Q: What does r²SCAN+rVV10 give for monoclinic KNaLa2Br8 in P2/m, monoclinic?
A: The energy above hull is 100 meV/atom, the cohesive energy is 3.94 eV/atom and the density is 3.74 g/cm³.

Q: What does r²SCAN+rVV10 give for triclinic C2H7O2N3 in P-1, triclinic?
A: The energy above hull is 371 meV/atom, the cohesive energy is 3.95 eV/atom and the density is 1.65 g/cm³.

Q: What does r²SCAN+rVV10 give for hexagonal Eu4OBr6 in P6_3mc, hexagonal?
A: The energy above hull is 0.0 meV/atom, the cohesive energy is 4.46 eV/atom and the density is 6.02 g/cm³.

Task: estimate the r2SCAN meta-GGA result for tetragonal CsTcF8 in P4/nmm, tetragonal.
Answer: energy above hull 0.0 meV/atom, cohesive energy 3.64 eV/atom and density 4.06 g/cm³